Simulation summary

Crystal, Symmetry, System, Method, Remark, Result, measured
Na4FeO4, "P-1, triclinic", -, r²SCAN+U and HSE06, -, low-frequency dielectric constant 7.9, -
SnTeSe4, "C2/m, monoclinic", p-type conduction, HSE06 + spin-orbit coupling, -, maximum power factor divided by relaxation time at 300 K 13 ×10¹⁰ W/(m K² s); maximum power factor divided by relaxation time at 600 K 35 ×10¹⁰ W/(m K² s); maximum power factor divided by relaxation time at 900 K 57 ×10¹⁰ W/(m K² s), -
BaSrCa2Sn2, Pmn21, -, r²SCAN, without LO-TO splitting, highest optical phonon frequency at Γ 180 cm^-1, -
SrAl, "P6_3/mmc, hexagonal", -, r²SCAN+rVV10, -, ωp 2.10 eV; RMS Fermi velocity 3.88 ×10⁵ m/s; ρλ 47.0 ×10⁻¹⁶ Ω m²; minimum plasma frequency 1.43 eV; maximum plasma frequency 2.37 eV; product of resistivity and electron mean free path along the most favourable axis 37.9 ×10⁻¹⁶ Ω m², -
PbHfO3, Pbam, -, r²SCAN, -, B/G ratio 1.71; longitudinal elastic wave velocity (vl) 4.85 km s⁻¹; vt 2.78 km s⁻¹; average elastic wave velocity vm 3.09 km s⁻¹; Debye characteristic temperature 380 K; minimum lattice contribution to the thermal conductivity 0.99 W/m·K, -
antipovite (Cu5O2(PO4)2), -, "(001) surface plane, 2 O termination above Cu", r²SCAN, -, directionally averaged tensile surface stress 0.8 N/m, -
"bcc W (111) with a C15 YNi2 (111) overlayer, fit 2", -, -, r²SCAN+rVV10, -, work of separation (WoS) 4.04 J/m2; closest atomic contact across the interface 2.42 angstrom; work function of YNi2 minus that of W -0.958 eV, -
CrIrCl6, "C2, monoclinic", -, r²SCAN+U+rVV10, -, saturation magnetization 0.20 T, -
GaAlO3, "Pna2_1, orthorhombic", "substitutional Cr on the Ga site, site 4a at 0.18 0.15 0", r²SCAN with HSE06 band edges, -, (0/-) CTL above the VBM 4.52 eV; (0/-) CTL below the CBM 0.76 eV, -
WNb2Ge2Si4, "C2/m, monoclinic", +2% uniaxial strain along [001], MACE-MPA-0 (machine-learned potential), -, E_strain 6.977 meV/atom; uniaxial tensile stress (negative in compression) 7.570 GPa, -
YSc2MgRh4, R-3m, -, r²SCAN, -, yttrium 4d occupation number per atom 2.2; occupied Y 4d band centre relative to EF -2.77 eV; scandium 3d occupation number per atom 1.7; occupied Sc 3d band centre relative to EF -2.48 eV; rhodium 4d occupation number per atom 8.5; occupied Rh 4d band centre relative to EF -2.51 eV, -
Lu2MgTe4, "P2/m, monoclinic", -, r²SCAN+rVV10, -, net magnetic moment μ 0.00 μB/atom, -
Ga3Al2BAs6, "P3m1, trigonal", -, LDA, -, Hill shear modulus 44.68 GPa; VRH-averaged elastic modulus E 113.3 GPa; single-crystal elastic constant C11 142.1 GPa; single-crystal elastic constant C12 53.74 GPa; single-crystal elastic constant C13 42.86 GPa; single-crystal elastic constant C33 172.5 GPa, -
NiPtF6, "R-3, rhombohedral", -, PBEsol+SOC, -, net magnetic moment μ 0.25 μB/atom, "saturation moment per atom 0.136 μB (LiSbF6 type, 4.2 K, magnetization vs 1/H)"
CaMo2O2(PO4)2, "C2/c, monoclinic", -, r²SCAN+U, -, molybdenum 4d occupation number per atom 3.8; centroid of the occupied Mo 4d PDOS (E_VBM = 0) -4.17 eV; phosphorus 3p occupation number per atom 1.0; centroid of the occupied P 3p PDOS (E_VBM = 0) -7.37 eV; oxygen 2p occupation number per atom 5.0; centroid of the occupied O 2p PDOS (E_VBM = 0) -4.88 eV, -
SrV(AsO4)2 (11-1) surface, "C2/m, monoclinic", "O termination above Sr and, on the other side, O termination above As, O and O", r²SCAN+U, -, "averaged surface energy E_surf 0.62 J/m2; filled surface-state position with respect to the VB maximum 0.14 eV; average of the principal surface stresses (mean of both faces, tension positive) 0.7 N/m", -
NiMnSbO6, P-31c, -, r²SCAN+U, -, principal component of the electric field gradient at the oxygen site -6.50 ×10²¹ V/m²; electric field gradient asymmetry η at the oxygen nucleus 0.32; magnitude of CQ(O) 4.02 MHz; O NQR frequency ν_NQR (highest line) 1.18 MHz, -
CdGaSbTe, R3m, electrons, HSE06 + spin-orbit coupling, -, maximum power factor divided by relaxation time at 300 K 1.6 ×10¹⁰ W/(m K² s); maximum power factor divided by relaxation time at 600 K 5.9 ×10¹⁰ W/(m K² s); maximum power factor divided by relaxation time at 900 K 13 ×10¹⁰ W/(m K² s), -
CaAl2Bi2, "P6_3/mmc, hexagonal", -, LDA, -, atomic volume 29.3 Å3/atom, -
SrPdCr2O8, "P-3, trigonal", -, r²SCAN, -, hull distance 65 meV/atom; cohesive energy (E_coh) 4.84 eV per atom; density 4.06 g cm⁻³, -
Bi3ScS6, "R-3, rhombohedral", electrons in the conduction band, r²SCAN + spin-orbit coupling, "The undoped crystal's own electrons and holes change the coefficient by 10 μV/K or more up to 10¹⁸ per cm³ at 900 K, and the second set's often at heavier doping and lower temperature too. Those values hang on the gap, and on giving electrons and holes the same relaxation time. r2SCAN usually makes a gap too narrow. HSE06 gives these bands a gap of 1.78 eV", thermopower S with 1e+18 carriers/cm³ at 600 K -670 μV K⁻¹; thermopower S with 1e+19 carriers/cm³ at 600 K -471 μV K⁻¹; thermopower S with 1e+20 carriers/cm³ at 600 K -273 μV K⁻¹; thermopower S with 1e+21 carriers/cm³ at 600 K -76 μV K⁻¹, -
AlVO4, P-1, "Si on Al's site, site 2i at 0.46 0.38 0.71", r²SCAN with HSE06 band edges, further charges may be stable, 0–0 transition energy for hole capture starting from charge state 0 3.58 eV, -
HfZrPd, P4/mmm, -, r²SCAN, -, shear modulus 55.0 GPa; Young's modulus 145 GPa; Poisson's ratio 0.32; density 10.6 g cm⁻³; bulk modulus 136 GPa; universal anisotropy index A^U 0.55, -
CaCrTi(PO4)3, "R3c, rhombohedral", -, r²SCAN+U and HSE06, -, frequency ω of the strongest infrared-active mode 933 cm^-1; IIR of the strongest band 4196 km/mol; total infrared intensity 21523 km/mol; maximum polar LO phonon wavenumber 1269 cm^-1, -